First-principles data

At the DFT (r2SCAN) level, La2ScPt3Ge4 (P-4m2) shows a mean imaginary part of the interband dielectric function from 800 to 2500 nm of 25.
At the DFT (r2SCAN) level, orthorhombic NiCo$_5$Zr$_6$ (No. 71) shows a Zr 4d PDOS at E$_F$ (states/eV/Zr atom) of 0.68, a Co 3d PDOS at E$_F$ (states/eV/Co atom) of 0.26 and a Ni 3d PDOS at E$_F$ (states/eV/Ni atom) of 0.47.
According to DFT (r2SCAN), tetragonal In$_5$Zn$_3$Ba$_2$ (No. 115) has an imaginary part of the interband dielectric function at 0.5 eV of 69, an imaginary part of the interband dielectric function at 0.75 eV of 30, an imaginary part of the interband dielectric function at 1 eV of 22, an imaginary part of the interband dielectric function at 1.25 eV of 18, an imaginary part of the interband dielectric function at 1.5 eV of 26 and an imaginary part of the interband dielectric function at 2 eV of 21.
According to DFT (r2SCAN), layered perovskite Ta$_2$SrK$_2$O$_7$ (at a pressure of 3 GPa) has a min. optical phonon freq. at Γ (imag. as negative) of 69.43 1/cm, a mean high-frequency relative permittivity of 3.866, a long-wavelength refractive index n$_∞$ averaged over polarisation directions of 1.966 and a birefringence Δn (n$_e$ − n$_o$) of -0.102.
At the HSE06 + spin-orbit coupling level, electron carriers in hexagonal LiBrO$_4$·3H$_2$O (No. 186) shows a (S²σ/τ)_max at room temperature of 3.6 ×10¹⁰ W/(m K² s), a (S²σ/τ)_max at T = 600 K of 9.3 ×10¹⁰ W/(m K² s) and a (S²σ/τ)_max at T = 900 K of 15 ×10¹⁰ W/(m K² s).
At the DFT (r2SCAN) level, Sr2HoCu2GaO7 (Ima2) (remark: 4f levels left out; 4f moments left out) shows a calculated V(∂E$_g$^dir/∂V) of -0.32 eV, a volume scaling exponent of the magnetic moment of 0.28 and a B of 122 GPa.
At the r2SCAN+rVV10 level, tetragonal C$_2$HK$_5$N$_4$ (No. 130) shows a phonon free energy at 50 K of 76 meV atom⁻¹, a phonon free energy at 100 K of 73 meV atom⁻¹, a phonon free energy at 200 K of 59 meV atom⁻¹, a phonon free energy at 298 K of 35 meV atom⁻¹, a phonon free energy at 600 K of -71 meV atom⁻¹ and a phonon free energy at 1000 K of -265 meV atom⁻¹.
According to DFT (r2SCAN), La3Au2N (Cmcm) has an elastic tensor component C$_{11}$ of 110 GPa, an elastic tensor component C$_{12}$ of 60.2 GPa, an elastic tensor component C$_{13}$ of 44.7 GPa, an elastic tensor component C$_{22}$ of 105 GPa, an elastic tensor component C$_{23}$ of 46.9 GPa and an elastic tensor component C$_{33}$ of 86.0 GPa.
According to r2SCAN+rVV10, BaAs (C2/m) has a mean Bader charge on barium atoms of 1.26 e and a mean Bader charge on arsenic atoms of -1.26 e.
At the DFT (r2SCAN) level, tetragonal Th$_2$SbN$_2$ (No. 139) shows a N(E$_F$) of 0.18 per eV per atom.
According to r2SCAN+rVV10, Tl2SnAs2S6 (P-3) (at 300 K) has a median velocity of phonons carrying heat along the worst-conducting direction of 1.3 km s⁻¹ and a median lifetime of heat-carrying phonons along the direction of lowest thermal conductivity of 11 ps.
At the rVV10 level, C8H18N4O6 (P21/c) (at 2 GPa) (remark: doubtful) shows a conduction-band effective mass of 4.14 m_0.
At the DFT (PBEsol) level, tetragonal Sn$_4$PtNiFe$_2$V$_4$ (No. 82) shows a harmonic mean of the directional hole effective masses of 1.275 m_0, a Hill shear modulus of 48.87 GPa, a Hill-averaged Young's modulus of 133.2 GPa, an elastic stiffness constant C$_{11}$ of 252.7 GPa and an elastic stiffness constant C$_{12}$ of 118.1 GPa.
At the DFT (r2SCAN) level, hexagonal Ag$_2$Ti (No. 191) shows a Ti 3d PDOS at E$_F$ (states/eV/Ti atom) of 1.71 and an Ag 4d PDOS at E$_F$ (states/eV/Ag atom) of 0.060.
According to DFT (r2SCAN), triclinic Zr$_{23}$S$_{32}$ (No. 1) has an atomic volume of 20 Å3/atom.
According to r2SCAN+U, tetragonal Ni$_2$TeO$_6$ (No. 136) has a Ni–O nearest-neighbor distance of 1.92 Å and a Te–O nearest-neighbor distance of 1.93 Å.
According to DFT (r2SCAN), HfTiVN3 (P3m1) (+0.8% biaxial strain in the (0001) plane) has an a of 3.091 Å, a unit cell dimension c of 7.286 Å, a ρ$_{calc}$ of 8.796 g/cm³, a mean nearest-neighbour distance of 2.139 Å, a d$_{min}$(Hf–first shell) of 2.187 Å and a largest Hf–ligand distance in the first coordination shell of 2.218 Å.
At the r2SCAN+rVV10 level, rhombohedral NaInO$_2$ (sodium indate) (No. 166) shows an atomic volume of 12 Å3/atom.
At the r2SCAN + spin-orbit coupling level, tetragonal ordered CdTe$_{0.25}$Se$_{0.25}$S$_{0.5}$ (No. 121) (remark: The undoped crystal's own electrons and holes change the coefficient by 10 μV/K or more up to 10¹⁸ per cm³ at 900 K, and the second set's often at heavier doping and lower temperature too. Those values hang on the gap, and on giving electrons and holes the same relaxation time. r2SCAN usually makes a gap too narrow. HSE06 gives these bands a gap of 1.44 eV) shows a Seebeck tensor component S$_{aa}$ at 600 K without doping of -599 μV K⁻¹, a Seebeck tensor component S$_{aa}$ at 900 K without doping of -397 μV K⁻¹, an intrinsic S$_{cc}$(600 K) of -688 μV K⁻¹ and an intrinsic S$_{cc}$(900 K) of -466 μV K⁻¹.
According to HSE06 + spin-orbit coupling, orthorhombic AgInTe$_2$ (silver indium telluride) (No. 33) has a σ$_a$/τ (undoped, 600 K) of 0.00070 ×10¹⁸ per Ω m s, a σ$_a$/τ (undoped, 900 K) of 0.019 ×10¹⁸ per Ω m s, a ratio of b-axis electrical conductivity to relaxation time at 600 K without doping of 0.00067 ×10¹⁸ per Ω m s, a ratio of b-axis electrical conductivity to relaxation time at 900 K without doping of 0.019 ×10¹⁸ per Ω m s, an intrinsic c-axis conductivity normalised by the relaxation time τ at 600 K of 0.00076 ×10¹⁸ per Ω m s and an intrinsic c-axis conductivity normalised by the relaxation time τ at 900 K of 0.022 ×10¹⁸ per Ω m s.
At the PBEsol, with the gap widened to HSE06's level, tetragonal BeLiP (No. 129) shows an optical dielectric constant ε$_∞$ with the gap opened to match HSE06 of 7.6 and a static dielectric constant with the band gap corrected to the HSE06 value of 14.6.
At the DFT (r2SCAN) level, tetragonal Ir$_5$FeMg$_2$Si$_2$ (No. 127) shows an Ir–Si nearest-neighbor distance of 2.35 Å, a Fe–Ir nearest-neighbor distance of 2.61 Å and a Mg–Si nearest-neighbor distance of 2.65 Å.
At the DFT (r2SCAN) level, Sc4PdAg (F-43m) shows an atomic volume of 21 Å3/atom.
In the lab, unstrained CdSiP2 (chalcopyrite, I-42d) shows a smallest direct gap of 2.65 eV (293 K, thermoreflectance). At the DD-PBE0 level, CdSiP2 (I-42d) (+1.5% uniaxial strain along [100]) shows a calculated minimum direct band gap of 1.848 eV.
According to DFT (r2SCAN), Hf3Fe8Ir (R3m) has a calculated energy band gap of 0.0 eV.
At the hybrid DFT (HSE06) level, monoclinic Ta$_2$FeZn$_2$O$_8$ (No. 15) shows a size of the largest magnetic moment inside any iron atomic sphere of 3.45 μ_B.
At the r2SCAN+rVV10 level, monoclinic CaLi$_2$Cs$_2$I$_6$ (No. 12) shows an E_above_hull of 65 meV atom⁻¹, a cohesive energy of 3.04 eV per atom, a ρ$_{calc}$ of 3.75 g/cm³ and an E$_{form}$ (SOC) of -1.589 eV per atom.
At the DFT (r2SCAN) level, tetragonal Pd$_5$MgSrP$_2$ (No. 123) shows an electric field gradient (EFG) V$_{zz}$ at strontium nuclei of -2.84 ×10²¹ V/m², a strontium electric field gradient (EFG) asymmetry parameter of 0.00, a size of the Sr NMR quadrupolar coupling C$_Q$ of 20.9 MHz, a highest-frequency Sr NQR line of 3.49 MHz, an electric field gradient (EFG) V$_{zz}$ at magnesium nuclei of 0.14 ×10²¹ V/m² and a magnesium electric field gradient (EFG) asymmetry parameter of 0.00.
According to DFT (PBEsol), trigonal HfLaSbO$_6$ (No. 149) has a conduction-band effective mass of 0.53 m_0.
According to r2SCAN+rVV10, Cs3TbTm2Te6 (C2/m) (remark: 4f levels left out) has an E_above_hull of 1 meV atom⁻¹, a ρ$_{calc}$ of 6.02 g/cm³ and an E$_{form}$ (SOC) of -1.630 eV per atom.
At the r2SCAN+rVV10 level, monoclinic AgGdPbSe$_3$ (No. 11) shows a size of the Gd NMR quadrupolar coupling C$_Q$ of 91.2 MHz and a highest-frequency Gd NQR line of 50.8 MHz.
At the PET-OMAD-S (machine-learned potential) level, tetragonal PdMoTi (No. 129) shows a bulk elastic modulus of 183 GPa.